Calculated properties

| crystal | space group | method | result |
|---|---|---|---|
| intermetallic Mg4RuGa5 | I4mm | r2SCAN | shortest Ru–Ga distance 2.30 Å; shortest Mg–Ga distance 2.85 Å |
| BiPa3S8 | R-3m | r²SCAN+rVV10 | shortest Pa–S distance 2.70 Å; shortest Bi–S distance 2.81 Å |
| PbCl2-type ThS2 | Pnma | r2SCAN | shortest Th–S distance 2.82 Å |
| intermetallic Ba5Sr2In5 | R-3m | r2SCAN | shortest Sr–In distance 3.36 Å; shortest Ba–In distance 3.55 Å |
| intermetallic MgPt3 | I4/mmm | r2SCAN | shortest Mg–Pt distance 2.76 Å; distance between nearest platinum atoms 2.77 Å |
| NiPdCuSn | F-43m | r2SCAN | shortest Ni–Cu distance 2.65 Å; shortest Ni–Sn distance 2.65 Å; shortest Pd–Cu distance 2.65 Å |
| intermetallic Ca2Pt4Al3Sn | P-4m2 | r2SCAN | shortest Pt–Al distance 2.44 Å; shortest Pt–Sn distance 2.63 Å; shortest Ca–Pt distance 3.28 Å |
| Mo3Al2GeSi3 | C2 | r2SCAN | shortest Al–Si distance 2.54 Å; shortest Mo–Ge distance 2.56 Å; shortest Mo–Si distance 2.57 Å |
| silver rhodium fluoride Ag2RhF6 | P21/c | r2SCAN | shortest Rh–F distance 1.94 Å; shortest Ag–F distance 2.30 Å |
| BaLaBi | I4/mmm | r²SCAN+rVV10 | shortest La–Bi distance 3.49 Å; shortest Ba–Bi distance 3.64 Å |
| C3H7N2NaO5 | P212121 | r²SCAN+rVV10 | shortest N–H distance 1.03 Å; shortest C–H distance 1.09 Å; shortest O–N distance 1.25 Å; shortest C–O distance 1.26 Å; shortest Na–O distance 2.35 Å |
| intermetallic CrPd9Au2 | P4/mmm | r2SCAN | shortest Cr–Pd distance 2.72 Å; distance between nearest palladium atoms 2.72 Å; shortest Pd–Au distance 2.79 Å |
| CrGdO6S | P-31c | r²SCAN+U | shortest S–O distance 1.68 Å; shortest Cr–O distance 1.96 Å; shortest Gd–O distance 2.32 Å |
| strontium lanthanum copper silicide SrLaCuSi3 | Fmmm | r2SCAN | shortest Cu–Si distance 2.31 Å; shortest La–Si distance 3.25 Å; shortest Sr–Si distance 3.29 Å |
| palladium vanadium oxide PdV2O6 | C2/m | r2SCAN | shortest V–O distance 1.66 Å; shortest Pd–O distance 1.96 Å |
| Zr5Sn3C | P63/mcm | r2SCAN | shortest Zr–C distance 2.36 Å; distance between nearest zirconium atoms 2.92 Å; shortest Zr–Sn distance 2.97 Å |
| Ba4CaCu2F28Fe4 | C2 | r²SCAN+U | shortest Cu–F distance 1.77 Å; shortest Fe–F distance 1.83 Å; shortest Ca–F distance 2.27 Å; shortest Ba–F distance 2.52 Å |
| C26H24Cl2CoN8O10S2 | P-1 | r²SCAN+rVV10 | shortest O–H distance 0.98 Å; shortest C–H distance 1.08 Å; shortest C–N distance 1.31 Å; shortest O–Cl distance 1.44 Å; shortest C–S distance 1.71 Å; shortest Co–O distance 2.09 Å |
| lanthanum nickel plutonium oxide La2NiPuO8 | P-1 | r²SCAN+U | shortest Ni–O distance 1.79 Å; shortest Pu–O distance 1.86 Å; shortest La–O distance 2.35 Å |
| intermetallic ZnGa14Al | P4/mmm | r2SCAN | distance between nearest gallium atoms 2.82 Å; shortest Ga–Al distance 2.83 Å; shortest Zn–Ga distance 2.83 Å |
| Cr2MgO10P2 | P-1 | r²SCAN+U | shortest P–O distance 1.51 Å; shortest Cr–O distance 1.83 Å; shortest Mg–O distance 2.02 Å |
| intermetallic Ba2PtGa3 | Fmmm | r2SCAN | shortest Pt–Ga distance 2.51 Å; distance between nearest gallium atoms 2.52 Å; shortest Ba–Pt distance 3.37 Å; shortest Ba–Ga distance 3.48 Å |
| yttrium platinum sulfide Y4PtS3 | Cmmm | r2SCAN | shortest Y–Pt distance 2.77 Å; shortest Y–S distance 2.80 Å |
| Nd2Re3B6 | C2/c | r2SCAN | distance between nearest boron atoms 1.80 Å; shortest Re–B distance 2.12 Å; shortest Nd–B distance 2.74 Å |
| Eu2I3Br | P3m1 | r²SCAN+rVV10 | shortest Eu–Br distance 3.03 Å; shortest Eu–I distance 3.23 Å |
| LaEu2PdPt2Pb3 | Amm2 | r2SCAN | shortest Pd–Pb distance 2.88 Å; shortest Pt–Pb distance 2.97 Å; shortest La–Pt distance 3.07 Å; shortest Eu–Pt distance 3.16 Å |
| Ag4As3SbSr2 | P-4m2 | r2SCAN | shortest Ag–As distance 2.54 Å; shortest Ag–Sb distance 2.80 Å; shortest Sr–As distance 3.35 Å |
| niobium fluoride NbF5 | Pnma | r²SCAN+rVV10 | shortest Nb–F distance 1.83 Å |
| LaLi2NpO2Te2 | P4mm | r2SCAN | shortest Np–O distance 2.38 Å; shortest La–O distance 2.41 Å; shortest Li–Te distance 2.73 Å |
| sodium zirconium selenide Na2ZrSe3 | C2/m | r2SCAN | shortest Zr–Se distance 2.70 Å; shortest Na–Se distance 2.86 Å |
| intermetallic FePd13 | C2/m | r2SCAN | shortest Fe–Pd distance 2.58 Å; distance between nearest palladium atoms 2.60 Å |
| O6RbRuTe | P312 | r2SCAN | shortest Te–O distance 1.94 Å; shortest Ru–O distance 1.96 Å; shortest Rb–O distance 2.89 Å |